Simulation summary

[HSE] Y2CBr2 (R-3m, no. 166): computed monolayer bandgap E_g = 1.61 eV
[r²SCAN+rVV10 shifted to the HSE06 gap] K4CuAuSb2 (C2/m, no. 12): computed optical absorption onset relative to E_g = 0.44 eV, direct absorption onset at α = 10 μm⁻¹ = 2.38 eV, α at 589 nm (direct transitions only) = 1.3 per μm, ideal solar cell efficiency for a 0.5 μm thick absorber with direct absorption only = 17.5 %
[r²SCAN+rVV10] Rb3LiAg2Si3Te9 (P2_13, no. 198), temperature: 300: κ_ph ∥ c (300 K, BTE, r2SCAN) = 0.17 W/m·K
[r²SCAN] ordered Rb0.5Li0.5F (0 1 0) surface (C2/c, no. 15), top layer 2 Li, then F: outward displacement of the outermost Li atoms relative to the slab centre = -0.20 Å
[r²SCAN+rVV10] Bi2O2(TeO3) (Aem2, no. 39), neutral O vacancy (V_O), 8d site (0.3, 0.16, 0.77), O-rich conditions: formation energy of the unrelaxed defect = 3.07 eV, change in net magnetisation = 0.0 Bohr magnetons
[r²SCAN+rVV10] Ba2NbO4 (I4/mmm): computed E_g = 0.00 eV
[r²SCAN+U] MnGaBr2F (P4/mmm, no. 123): magnetic moment = 0.00 μB per atom
[r²SCAN] CaAl2As2O7 (R32), at 300 K: lattice thermal conductivity = 5.7 W/m·K, lattice thermal conductivity κ_pure of isotopically pure material = 5.7 W/m·K, lattice thermal conductivity κ_L for 100 nm grains = 4.2 W/m·K, phonon thermal diffusivity = 2.8 mm²/s, C_V = 2.06 MJ/(m³ K), heat-capacity-weighted anharmonic linewidth-to-frequency ratio in percent = 1.7